- AlBa3As3 [Pnma]: r²SCAN+rVV10 energy separation ΔE to the next valence band 0.00 eV
- ZnY2S4 [Pnma], holes: r²SCAN + spin-orbit coupling Seebeck coefficient at room temperature and a carrier concentration of 1e+18 cm⁻³ 504 μV K⁻¹, Seebeck coefficient at room temperature and a carrier concentration of 1e+19 cm⁻³ 312 μV K⁻¹, Seebeck coefficient at room temperature and a carrier concentration of 1e+20 cm⁻³ 154 μV K⁻¹, Seebeck coefficient at room temperature and a carrier concentration of 1e+21 cm⁻³ 45 μV K⁻¹
- MgO (magnesium oxide) [Fm-3m]: r2SCAN meta-GGA high-frequency dielectric constant ε_∞ (r2SCAN) 3.00; vs measured: electronic permittivity = 2.95 (table mostly at 300 K)
- ordered MgBr0.5Cl1.5 [R-3m], magnesium monovacancy (V_Mg), Wyckoff position 3a (0, 0, 0): HSE06 hybrid DFT (-/2-) charge transition level above the VBM 1.55 eV, (-/2-) charge transition level below the CBM 4.97 eV